DFT results

Crystal & Symmetry & Functional & Result \\
\hline
Al2CO & P-6m2 & SevenNet-0+D3(BJ) (machine-learned potential) & cell volume 41.70 Å³; number of atoms in the cell 4 \\
Al$_{4}$Sb$_{3}$Bi & Pmm2, No. 25 & r²SCAN & cell volume V (8 atoms) 241.3 Å³ \\
Er$_{4}$Zr$_{3}$O$_{12}$ & P-1, No. 2 & r²SCAN & unit cell volume 245.5 Å³; number of atoms in the cell 19; volume per atom 12.92 Å³ \\
TlHCl$_{2}$ & R-3m, No. 166 & PET-MAD-S 1.6 (machine-learned potential) & cell volume (hexagonal axes, 12 atoms) 390.3 Å³ \\
K2NiF4-type K$_{2}$CoF$_{4}$ & - & r2SCAN+rVV10 & cell volume V 210.4 Å³; number of formula units Z 2 \\
Co$_{2}$FeO$_{6}$ & C2/m, No. 12 & r²SCAN & volume of the unit cell 161.8 Å³; number of atoms in the cell 18 \\
MgTlO$_{6}$I & P312, No. 149 & r²SCAN & unit cell volume (Z = 1) 109.2 Å³ \\
ScTi$_{7}$Mo$_{2}$Al$_{6}$ & C2, No. 5 & PET-OMAD-S (machine-learned potential) & cell volume V 510.2 Å³; number of atoms in the cell 32; volume per atom 15.94 Å³ \\
LuAlO$_{3}$ perovskite & - & r²SCAN & unit-cell volume (20 atoms) 198.4 Å³ \\
NbMo$_{3}$B$_{5}$ & Cmcm, No. 63 & revTPSS & cell volume 354.2 Å³; number of formula units Z 4; volume per atom 9.840 Å³ \\
Tl2MnCl6 & Fm-3m & GGA-PBEsol & cell volume V 873.4 Å³; number of atoms in the cell 36 \\
Ca$_{2}$Ti$_{3}$O$_{8}$ & C2/m, No. 12 & rigid-ion Morse (force field) & volume of the conventional unit cell (26 atoms) 329.8 Å³ \\
PuPt & Cmcm, No. 63 & r²SCAN & unit cell volume 182.9 Å³; number of formula units Z 4 \\
PuTaO$_{6}$ & C2/m, No. 12 & r2SCAN+U & volume of the unit cell 233.6 Å³; number of formula units Z 2; volume per atom 14.60 Å³ \\
B1 LiBr & - & revPBE+D3 & unit cell volume 152.2 Å³; number of atoms in the cell 8 \\
Mo2S3Te & Imm2 & MACE-MPA-0+D3(BJ) (machine-learned potential) & unit-cell volume 467.2 Å³; number of formula units Z 4 \\
Sc$_{4}$GeTe$_{4}$ & C2/m, No. 12 & r2SCAN+U & volume of the unit cell (Z = 2) 486.2 Å³ \\
LaAuBi$_{2}$ & P4/nmm, No. 129 & r2SCAN+rVV10 & unit cell volume (Z = 2) 221.0 Å³; volume per atom 27.63 Å³ \\
Ti$_{2}$Ni & I4/mmm, No. 139 & EAM (force field) & unit cell volume 92.16 Å³; number of formula units Z 2 \\
ordered In$_{0.5}$Ga$_{0.5}$As$_{0.25}$Sb$_{0.75}$ & Pmm2, No. 25 & PET-OMat-S (machine-learned potential) & volume of the unit cell 252.0 Å³; number of atoms in the cell 8 \\
Hf$_{5}$C$_{4}$N & Immm, No. 71 & r²SCAN & cell volume (20 atoms) 246.5 Å³ \\
Au$_{3}$Hg$_{2}$ & I4/mmm, No. 139 & r²SCAN & volume of the unit cell 191.3 Å³; number of atoms in the cell 10 \\
InGa$_{2}$Sb$_{3}$ & P3m1, No. 156 & PET-OMat-S (machine-learned potential) & volume of the unit cell (Z = 1) 193.4 Å³; volume per atom 32.24 Å³ \\
Hf4CO & P21/c & r²SCAN & unit cell volume (Z = 2) 187.9 Å³; volume per atom 15.66 Å³ \\